Calculated properties

| Crystal | Space group | Theory | Remark | Result | lab value |
|---|---|---|---|---|---|
| Y2Be2SiO7 | P-421m | r²SCAN | - | energy above hull 0.0 meV/atom; cohesive energy 6.81 eV/atom; density 4.42 g/cm³ | density = 4280 kg/m³ |
| CuAlW₂O₈ | P2/c | r²SCAN | - | energy above hull 37 meV/atom; cohesive energy 6.11 eV/atom; density 7.82 g/cm³; formation energy with spin-orbit coupling -2.258 eV/atom | - |
| Ti₆ZnSb | Pm-3 | r²SCAN | - | energy above hull 28 meV/atom; cohesive energy 4.28 eV/atom; density 5.79 g/cm³; formation energy with spin-orbit coupling -0.261 eV/atom | - |
| Rb₄CdCl₆ | R-3c | r2SCAN+rVV10 | - | energy above hull 0.0 meV/atom; cohesive energy 3.23 eV/atom; density 3.26 g/cm³ | - |
| LiInPaBr₆ | P-31c | r2SCAN+rVV10 | - | energy above hull 24 meV/atom; cohesive energy 3.70 eV/atom; density 4.53 g/cm³; formation energy with spin-orbit coupling -1.472 eV/atom | - |
| Sn3(AsO4)F3 | R3 | r²SCAN | - | energy above hull 163 meV/atom; cohesive energy 4.23 eV/atom; density 4.53 g/cm³; formation energy with spin-orbit coupling -1.798 eV/atom | - |
| CuZrI₆ | C2 | r2SCAN+U+rVV10 | - | energy above hull 51 meV/atom; density 4.97 g/cm³; formation energy with spin-orbit coupling -0.700 eV/atom | - |
| CaAgRuF₆ | P4₂nm | r²SCAN | - | energy above hull 70 meV/atom; cohesive energy 4.30 eV/atom; density 4.44 g/cm³ | - |
| MgRuNbO₆ | P4₂nm | r²SCAN | - | energy above hull 44 meV/atom; cohesive energy 5.72 eV/atom; density 5.24 g/cm³ | - |
| AgCuAl₂Te₄ | I-42m | r2SCAN+rVV10 | - | energy above hull 22 meV/atom; cohesive energy 3.48 eV/atom; density 5.35 g/cm³; formation energy with spin-orbit coupling -0.366 eV/atom | - |
| LiCaVF₆ | P312 | r2SCAN+U | - | energy above hull 0.0 meV/atom; density 3.16 g/cm³ | - |
| AgH₃C₅O₃S | P-1 | r²SCAN | - | energy above hull 251 meV/atom; cohesive energy 4.93 eV/atom; density 2.90 g/cm³ | - |
| KDy(SeO₄)₂ | P-3 | r²SCAN | 4f levels left out | energy above hull 34 meV/atom; density 4.00 g/cm³ | - |
| KTl₂CdCl₅ | Immm | r2SCAN+rVV10 | - | energy above hull 69 meV/atom; cohesive energy 2.98 eV/atom; density 4.45 g/cm³; formation energy with spin-orbit coupling -1.440 eV/atom | - |
| BaP₄Te₂ | Pnma | r2SCAN+rVV10 | - | energy above hull 0.0 meV/atom; cohesive energy 3.70 eV/atom; density 4.49 g/cm³; formation energy with spin-orbit coupling -0.639 eV/atom | - |
| Li₂CN₂ | I4/mmm | r²SCAN | - | energy above hull 0.0 meV/atom; cohesive energy 4.83 eV/atom; density 1.54 g/cm³ | density = 1.51 g/cm³ (tetragonal) |
| Na₂CaNpCl₈ | P2/m | r2SCAN+rVV10 | - | energy above hull 37 meV/atom; cohesive energy 3.97 eV/atom; density 3.07 g/cm³; formation energy with spin-orbit coupling -2.306 eV/atom | - |
| Rb₄KCu₃F₁₂ | I4/mmm | r²SCAN | - | energy above hull 6 meV/atom; cohesive energy 3.78 eV/atom; density 4.37 g/cm³ | - |
| Bi₆SiTe₁₀ | R-3m | r2SCAN+rVV10 | - | energy above hull 53 meV/atom; cohesive energy 2.86 eV/atom; density 7.42 g/cm³; formation energy with spin-orbit coupling -0.132 eV/atom | - |
| C₁₁H₂₁AlO₆ | P-1 | r2SCAN+rVV10 | - | energy above hull 240 meV/atom; cohesive energy 4.42 eV/atom; density 1.29 g/cm³ | - |
| Ag₂NiAlF₇ | Imma | r2SCAN+U | - | energy above hull 1 meV/atom; density 5.26 g/cm³ | - |
| Ba₂CrUS₆ | C2/m | r²SCAN | - | energy above hull 0.0 meV/atom; cohesive energy 4.94 eV/atom; density 5.18 g/cm³; formation energy with spin-orbit coupling -1.875 eV/atom | - |
| Cs2Y2USe6 | C2/m | r2SCAN+rVV10 | - | energy above hull 0.0 meV/atom; cohesive energy 4.86 eV/atom; density 5.04 g/cm³; formation energy with spin-orbit coupling -1.914 eV/atom | - |
| KErP₂S₇ | P2₁/c | r²SCAN | 4f levels left out | energy above hull 0.0 meV/atom; density 3.09 g/cm³ | - |
| ordered BiGa₀.₅Al₀.₅O₃ | P2₁/c | r²SCAN | - | energy above hull 80 meV/atom; cohesive energy 4.74 eV/atom; density 9.02 g/cm³; formation energy with spin-orbit coupling -1.829 eV/atom | - |
| Tl₂AcNp₃O₁₂ | C2/m | r2SCAN+U | - | energy above hull 52 meV/atom; density 8.13 g/cm³ | - |
| K₄Y₃PuSe₈ | R-3m | r2SCAN+rVV10 | - | energy above hull 1 meV/atom; cohesive energy 4.63 eV/atom; density 4.66 g/cm³; formation energy with spin-orbit coupling -1.997 eV/atom | - |
| Li₁₂UN₆ | R-3 | r²SCAN | - | energy above hull 0.0 meV/atom; cohesive energy 3.55 eV/atom; density 3.36 g/cm³; formation energy with spin-orbit coupling -0.762 eV/atom | - |
| PuSe2IBr | P-1 | r2SCAN+rVV10 | - | energy above hull 28 meV/atom; cohesive energy 3.61 eV/atom; density 6.17 g/cm³; formation energy with spin-orbit coupling -1.201 eV/atom | - |
| BaSe3 | Pc | r2SCAN+rVV10 | - | energy above hull 60 meV/atom; cohesive energy 3.79 eV/atom; density 4.92 g/cm³ | BaSe3 (BaS3 type, P-421m): density = 5.52 g/cm³ (X-ray powder diffraction) |
| C₁₂H₂₁NO₂ | P-1 | r2SCAN+rVV10 | - | energy above hull 152 meV/atom; cohesive energy 4.42 eV/atom; density 1.25 g/cm³ | - |
| Sr₂MgRhO₆ | I4/m | r²SCAN | - | energy above hull 0.0 meV/atom; cohesive energy 4.98 eV/atom; density 5.45 g/cm³ | - |